DFT results

Q: What does LAK give for Al6 Nb1 Zr1 (space group #65)?
A: The unit cell volume is 269.3 Å³ and the number of formula units Z is 2.

Q: What does DFT-r2SCAN give for calcium peroxide (space group #19)?
A: The unit cell volume (12 atoms) is 148.2 Å³.